Calculated properties

| crystal | space group | case | method | remark | result |
|---|---|---|---|---|---|
| fluorite-type PtAl2 | Fm-3m | -1.2% uniaxial strain along [111] | PBEsol | - | lowest zone-centre optic mode frequency (negative when imaginary) 239.1 cm⁻¹ |
| Sr2BiSbO6 | C2/m | - | SevenNet-l3i5 (machine-learned potential) | - | lowest zone-centre optic mode frequency (negative when imaginary) 74.03 cm⁻¹ |
| BaInAu2Zn | I-4m2 | - | HSE06 | - | lowest zone-centre optic mode frequency (negative when imaginary) 51.04 cm⁻¹ |
| RhCuAl4 | P3m1 | - | PBEsol | - | lowest zone-centre optic mode frequency (negative when imaginary) 70.05 cm⁻¹; e-ph resistivity at room temperature (I ∥ ab) 7.907 μΩ-cm; c-axis resistivity due to electron-phonon scattering at room temperature 7.446 μΩ-cm; electron-phonon interaction constant lambda 0.323; electronic mean free path at room temperature 13.85 nm |
| MnPt3Sb8 | R-3 | - | MACE-MPA-0 (machine-learned potential) | not the ground state | lowest zone-centre optic mode frequency (negative when imaginary) 57.92 cm⁻¹ |
| CoPd3 | Pm-3m | - | HSE06 | - | lowest zone-centre optic mode frequency (negative when imaginary) 127.4 cm⁻¹ |
| Ti2Nb | Cmcm | - | PBEsol | - | lowest zone-centre optic mode frequency (negative when imaginary) -32.90 cm⁻¹ |
| Al4PAs3 | R3m | - | PET-OMAD-S (machine-learned potential) | - | lowest zone-centre optic mode frequency (negative when imaginary) 55.82 cm⁻¹; average κ_L at room temperature 42.05 W/(m·K); in-plane (⊥ c) lattice thermal conductivity at room temperature 47.01 W/(m·K); mean phonon thermal conductivity κ_ph at room temperature, excluding phonon-isotope scattering 42.05 W/(m·K) |
| CuSnPTe | R3m | - | r²SCAN | - | lowest zone-centre optic mode frequency (negative when imaginary) 45.05 cm⁻¹ |
| Y2PN2 | I4/mmm | - | LDA | - | lowest zone-centre optic mode frequency (negative when imaginary) 107.3 cm⁻¹ |
| nitrogen dioxide | Im-3 | under 3 GPa pressure | PET-MAD-S 1.6+D3(BJ) (machine-learned potential) | - | lowest zone-centre optic mode frequency (negative when imaginary) 83.56 cm⁻¹ |
| BaLaV2O5 | P4/mmm | - | MACE-MPA-0 (machine-learned potential) | - | lowest zone-centre optic mode frequency (negative when imaginary) 56.92 cm⁻¹ |
| RbSrRhF6 | P312 | - | PET-MAD-S 1.6 (machine-learned potential) | - | lowest zone-centre optic mode frequency (negative when imaginary) -66.48 cm⁻¹ |
| SrAg6F8 | R-3 | - | PBEsol | - | lowest zone-centre optic mode frequency (negative when imaginary) 38.59 cm⁻¹ |
| BaY2Ag3 | P4/mmm | - | PBEsol | - | lowest zone-centre optic mode frequency (negative when imaginary) 48.56 cm⁻¹; e-ph resistivity at room temperature (I ∥ ab) 22.55 μΩ-cm; c-axis resistivity due to electron-phonon scattering at room temperature 54.77 μΩ-cm; electron-phonon interaction constant lambda 0.401; electronic mean free path at room temperature 5.271 nm |
| bismuth niobate | C2/c | - | PBEsol | - | lowest zone-centre optic mode frequency (negative when imaginary) 76.18 cm⁻¹; average high-frequency dielectric constant 6.906; average κ_L at room temperature 2.196 W/(m·K); mean phonon thermal conductivity κ_ph at room temperature, excluding phonon-isotope scattering 2.197 W/(m·K); zero-frequency electronic refractive index (directional average) 2.628 |
| CsRbLa2O4 | P-6m2 | +1.5% biaxial strain in the (0001) plane | PBEsol | - | lowest zone-centre optic mode frequency (negative when imaginary) 33.70 cm⁻¹; average high-frequency dielectric constant 4.049; zero-frequency electronic refractive index (directional average) 2.012; optical anisotropy Δn (n_e − n_o) -0.131 |
| SrYGa2 | Amm2 | - | PBEsol | - | lowest zone-centre optic mode frequency (negative when imaginary) 96.15 cm⁻¹; electron-phonon interaction constant lambda 0.320; electronic mean free path at room temperature 4.731 nm |
| K2HfCl4Br2 | I4/m | using the Rb2HfCl4Br2 cell parameters | r²SCAN | - | lowest zone-centre optic mode frequency (negative when imaginary) 25.13 cm⁻¹; average high-frequency dielectric constant 2.765; zero-frequency electronic refractive index (directional average) 1.663; optical anisotropy Δn (n_e − n_o) 0.043 |
| indium(I) bromide | Cmcm | -4.5% biaxial (010) strain at constant perpendicular cell length | LDA | - | lowest zone-centre optic mode frequency (negative when imaginary) 28.64 cm⁻¹ |
| ZrSn3O8 | Pmmm | - | r²SCAN | - | lowest zone-centre optic mode frequency (negative when imaginary) 76.66 cm⁻¹; average κ_L at room temperature 32.01 W/(m·K); mean phonon thermal conductivity κ_ph at room temperature, excluding phonon-isotope scattering 33.23 W/(m·K) |
| InAl2B2As5 | R3m | applied [11-20]–[0001] shear of +3.38% | r²SCAN | - | lowest zone-centre optic mode frequency (negative when imaginary) 39.13 cm⁻¹ |
| BaPdP | P-6m2 | - | PBEsol | - | lowest zone-centre optic mode frequency (negative when imaginary) 98.04 cm⁻¹; e-ph resistivity at room temperature (I ∥ ab) 21.66 μΩ-cm; c-axis resistivity due to electron-phonon scattering at room temperature 473.1 μΩ-cm; electron-phonon interaction constant lambda 0.526; electronic mean free path at room temperature 5.423 nm |
| FePdNi6 | P-6m2 | - | PET-OMat-S (machine-learned potential) | - | lowest zone-centre optic mode frequency (negative when imaginary) 113.7 cm⁻¹ |
| MgZrPdGa | F-43m | - | PBEsol | - | lowest zone-centre optic mode frequency (negative when imaginary) 98.89 cm⁻¹; electron-phonon interaction constant lambda 0.522; electronic mean free path at room temperature 4.660 nm |
| Pd7Zn | I4/mmm | - | PBEsol | - | lowest zone-centre optic mode frequency (negative when imaginary) 101.2 cm⁻¹ |
| Ta2GaSi | R3m | - | r²SCAN | - | lowest zone-centre optic mode frequency (negative when imaginary) 128.0 cm⁻¹ |
| MnZn2CoSe4 | P-42m | uniaxial strain ∥ [001]: +1.5%, transverse dimensions constant | MACE-MPA-0 (machine-learned potential) | doubtful: it relaxed to a cell whose proportions differ from the given one's by over 8% | lowest zone-centre optic mode frequency (negative when imaginary) 55.24 cm⁻¹ |
| K4H2ClBr | P2/m | biaxially strained by +3% in the (001) plane | PET-OMat-S (machine-learned potential) | - | lowest zone-centre optic mode frequency (negative when imaginary) 49.42 cm⁻¹ |
| CaPdTe | P-6m2 | - | PET-MAD-S 1.6 (machine-learned potential) | - | lowest zone-centre optic mode frequency (negative when imaginary) 68.12 cm⁻¹ |
| In3GaTe4 | R3m | - | MACE-MPA-0+D3(BJ) (machine-learned potential) | - | lowest zone-centre optic mode frequency (negative when imaginary) 17.39 cm⁻¹ |
| SrHfV2O8 | P-3m1 | - | r²SCAN | - | lowest zone-centre optic mode frequency (negative when imaginary) -49.98 cm⁻¹; average high-frequency dielectric constant 3.679; zero-frequency electronic refractive index (directional average) 1.918; optical anisotropy Δn (n_e − n_o) -0.082 |